| compound | space group | method | remark | result |
|---|---|---|---|---|
| tetragonal Fe6CoPdNi2 | P4mm | WC | another spin order may be lower | total magnetic moment per formula unit 18.69 μB |
| hexagonal Ce3CuZn2Al3 | P-62m | PBE | - | net magnetic moment 0.00 μB/formula unit |
| Sr2LuFeO6 | Fm-3m | r2SCAN+SOC | other calculations of this phase find no net moment | net moment per formula unit 3.0 μB |
| monoclinic PrSeBr | P2_1/c | r2SCAN+rVV10 | 4f moments left out | magnetic moment 0.00 μB/formula unit |
| cubic Li5ScF8 | P4_332 | r²SCAN | - | total magnetic moment 0.00 μB/formula unit |
| tetragonal Ba4PbTi2SnO12 | P4/mmm | r²SCAN | - | total magnetic moment 0.00 μB/formula unit |
| orthorhombic perovskite NaNiF3 | - | PBE+U | - | total magnetic moment 0.00 μB/formula unit |
| orthorhombic K2PtP2 | Cmcm | r2SCAN+rVV10 | - | magnetic moment 0.00 μB per formula unit |
| AcAlO3 | Pm-3m | HSE06 | - | total magnetic moment 0.00 μB/formula unit |
| CsRb2MnO4 | I-42m | PBEsol | other calculations of this phase find no net moment | magnetic moment 2.0 μB per formula unit |
| orthorhombic TaNiB | Pnma | r²SCAN | - | magnetic moment 0.00 μB/formula unit |
| rhombohedral GdGaO3 | R-3c | PBEsol+SOC | other calculations of this phase find no net moment | magnetic moment 6.95 μB/formula unit |
| tetragonal Cs2BaSnTe4 | I-42m | r2SCAN+rVV10 | - | magnetic moment 0.00 μB/formula unit |
| monoclinic LiAlP2S6 | C2 | r2SCAN+rVV10 | - | net magnetic moment 0.00 μB per formula unit |
| V4C7S8 | P-3 | r²SCAN | the magnetic order is undecided | net moment m per formula unit 4.10 μB |
| orthorhombic CsSmCdTe3 | Cmcm | PBE | 4f moments left out | magnetic moment 0.00 μB per formula unit |
| orthorhombic FeCoSi | Pnma | HISS | - | total magnetic moment 3.88 μB per formula unit |
| TcMnB | P6222 | r²SCAN | - | net moment per formula unit 0.00 μB |
| cubic elpasolite Cs2KMnF6 | - | HSE06+D3 | - | net moment m per formula unit 4.0 μB |
| orthorhombic Mn2GeO6 | Pbcn | r²SCAN | - | total magnetic moment 0.00 μB/formula unit |
| hexagonal CrNi2 | P6_3/mmc | PBEsol+SOC | doubtful | net moment 0.15 μB/formula unit |
| monoclinic Cr3S4 | - | HSE06 | not the ground state | magnetic moment 10.00 μB/formula unit |
| orthorhombic Fe5Co6Al | Immm | PBEsol | - | magnetic moment 22.90 μB/formula unit |
| hexagonal KSc2Ta3N6 | P-6m2 | r²SCAN | the magnetic order is undecided | magnetic moment 1.05 μB per formula unit |
| tetragonal GdAgOSe | P4/nmm | r2SCANh | another spin order may be lower | net magnetic moment 7.0 μB per formula unit |
| monoclinic Mn2SnSe4 | P2/m | HSE06 | - | total magnetic moment 0.00 μB/formula unit |
| orthorhombic VO2 | Pmc2_1 | PBE | not the ground state | total magnetic moment per formula unit 0.00 μB |
| triclinic KSnTaS5 | P1 | r2SCAN+rVV10 | - | magnetic moment per formula unit 0.00 μB |
| NbVGeC | P63mc | r²SCAN | - | net magnetic moment 0.00 μB per formula unit |
| CaPtNpO6 | P-31c | r²SCAN | - | total spin moment 1.00 μB per formula unit |
| rhombohedral TlSr2TaO6 | R-3 | r2SCANh | - | total spin moment 0.00 μB/formula unit |
| U3IrPt2Sn3 | P-6 | PBE | - | total spin moment 7.85 μB per formula unit |